crystal, symmetry, case, method, remark, result
β-GaS, -, phosphorus-for-sulfur substitution, DFT-HSE06, -, (0/-) thermodynamic transition level above the valence band edge 0.56 eV; (0/-) thermodynamic transition level below the conduction band edge 1.77 eV
MgCrO4, Cmcm, magnesium-site vacancy, r2SCAN with HSE06 band edges, further charges may be stable, (2+/+) thermodynamic transition level above the valence band edge 0.36 eV; (2+/+) thermodynamic transition level below the conduction band edge 3.43 eV; (-/2-) thermodynamic transition level above the valence band edge 1.57 eV; (-/2-) thermodynamic transition level below the conduction band edge 2.21 eV
In2MoO4(TeO3)2, P21/c, "N on O's site, site 4e at 0.08 0.05 0.33", r2SCAN+rVV10 with HSE06 band edges, -, (+/0) thermodynamic transition level above the valence band edge 0.07 eV; (+/0) thermodynamic transition level below the conduction band edge 3.85 eV; (0/-) thermodynamic transition level above the valence band edge 1.50 eV; (0/-) thermodynamic transition level below the conduction band edge 2.42 eV
β-Ca2SiO4, -, aluminum-for-silicon substitution, DFT-HSE06, -, (0/-) thermodynamic transition level above the valence band edge 1.38 eV; (0/-) thermodynamic transition level below the conduction band edge 5.27 eV
LiScO2, I41/amd, oxygen-site vacancy, r2SCAN with HSE06 band edges, further charges may be stable, (2+/+) thermodynamic transition level above the valence band edge 3.24 eV; (2+/+) thermodynamic transition level below the conduction band edge 2.52 eV; (+/0) thermodynamic transition level above the valence band edge 4.28 eV; (+/0) thermodynamic transition level below the conduction band edge 1.47 eV
4H-SiC, -, magnesium-for-silicon substitution neighboring a silicon-site vacancy, DFT-HSE06, Mg_Si–v_Si(+2) can rearrange into a lower defect; Mg_Si–v_Si can rearrange into a lower defect; at or just beyond a band edge in HSE06, (2+/+) thermodynamic transition level above the valence band edge 0.00 eV; (2+/+) thermodynamic transition level below the conduction band edge 3.14 eV
ZnInGeAs3, Cm, aluminum-for-zinc substitution, r2SCAN+rVV10 with HSE06 band edges, further charges may be stable, (+/0) thermodynamic transition level above the valence band edge 0.30 eV; (+/0) thermodynamic transition level below the conduction band edge 0.00 eV
CaAg2O4, I41/a, silver interstitial, r2SCAN with HSE06 band edges, further charges may be stable, (3+/2+) thermodynamic transition level above the valence band edge 0.54 eV; (3+/2+) thermodynamic transition level below the conduction band edge 1.94 eV; (2+/+) thermodynamic transition level above the valence band edge 1.30 eV; (2+/+) thermodynamic transition level below the conduction band edge 1.18 eV
Rb2MoO2F4, Ama2, "F vacancy, site 8c at 0.07 0.38 0.74", r2SCAN with HSE06 band edges, -, (+/0) thermodynamic transition level above the valence band edge 4.17 eV; (+/0) thermodynamic transition level below the conduction band edge 0.94 eV
"melt-quenched amorphous Al–Si–O (25 at.% Al, 12.5 at.% Si and 62.5 at.% O)", -, "gallium-for-aluminum substitution, average over sites", DFT-r2SCAN, the same calculation in HSE06 failed its lab check; a learned potential made the glass, (+/0) thermodynamic transition level above the valence band edge -0.16 eV; (0/-) thermodynamic transition level above the valence band edge 4.19 eV; (-/2-) thermodynamic transition level above the valence band edge 3.42 eV; (0/2-) thermodynamic transition level above the valence band edge 3.80 eV
CuSCN, P63mc, P on S's site, DFT-HSE06, -, (0/-) thermodynamic transition level above the valence band edge 1.09 eV; (0/-) thermodynamic transition level below the conduction band edge 2.10 eV
PtS2, R-3m, platinum interstitial, r2SCAN+rVV10 with HSE06 band edges, -, (-/2-) thermodynamic transition level above the valence band edge 1.69 eV; (-/2-) thermodynamic transition level below the conduction band edge 0.07 eV
Ta2RuPtSn2, I-42d, Sn vacancy, DFT-HSE06, -, (2+/+) thermodynamic transition level above the valence band edge 0.46 eV; (2+/+) thermodynamic transition level below the conduction band edge 0.99 eV; (+/0) thermodynamic transition level above the valence band edge 0.62 eV; (+/0) thermodynamic transition level below the conduction band edge 0.83 eV; (0/-) thermodynamic transition level above the valence band edge 0.83 eV; (0/-) thermodynamic transition level below the conduction band edge 0.61 eV
wurtzite CdS, P63mc, interstitial H, DFT-HSE06, further charges may be stable, (+/-) thermodynamic transition level above the valence band edge 2.14 eV; (+/-) thermodynamic transition level below the conduction band edge 0.09 eV
AgInTeS, Cc, tin-for-indium substitution, DFT-HSE06, -, (+/0) thermodynamic transition level above the valence band edge 1.13 eV; (+/0) thermodynamic transition level below the conduction band edge 0.02 eV
La2Si2O7, C2/m, oxygen interstitial, r2SCAN with HSE06 band edges, -, (-/2-) thermodynamic transition level above the valence band edge 2.96 eV; (-/2-) thermodynamic transition level below the conduction band edge 3.26 eV